Calculated properties

| formula | symmetry | functional | result |
|---|---|---|---|
| YNi4P2 (yttrium nickel phosphide) | P4_2/mnm | r2SCAN | mean Y Bader volume 13.2 Å^3; mean Ni Bader volume 11.3 Å^3; mean P Bader volume 15.4 Å^3 |
| intermetallic La3RuAl3Sn2 | P-62m | r2SCAN | mean La Bader volume 23.5 Å^3; mean Ru Bader volume 29.4 Å^3; mean Al Bader volume 17.6 Å^3; mean Sn Bader volume 35.4 Å^3 |
| RbScP2S7 | C2 | r2SCAN+rVV10 | mean Rb Bader volume 28.9 Å^3; mean Sc Bader volume 10.2 Å^3; mean P Bader volume 10.1 Å^3; mean S Bader volume 30.3 Å^3 |
| LuVO3 perovskite | - | r2SCAN+U | mean Lu Bader volume 11.5 Å^3; mean V Bader volume 7.7 Å^3; mean O Bader volume 11.8 Å^3 |
| intermetallic La2PdPt3Ga2 | P3m1 | r2SCAN | mean La Bader volume 21.3 Å^3; mean Pd Bader volume 20.6 Å^3; mean Pt Bader volume 23.9 Å^3; mean Ga Bader volume 15.5 Å^3 |
| CeZnSi (cerium zinc silicide) | P-6m2 | r2SCAN | mean Ce Bader volume 22.2 Å^3; mean Zn Bader volume 18.7 Å^3; mean Si Bader volume 23.8 Å^3 |
| YHgTe2 (yttrium mercury telluride) | P-1 | r2SCAN+rVV10 | mean Y Bader volume 16.4 Å^3; mean Hg Bader volume 31.4 Å^3; mean Te Bader volume 43.3 Å^3 |
| CaO2 (calcium oxide) | C2/c | r2SCAN | mean Ca Bader volume 11.4 Å^3; mean O Bader volume 12.7 Å^3 |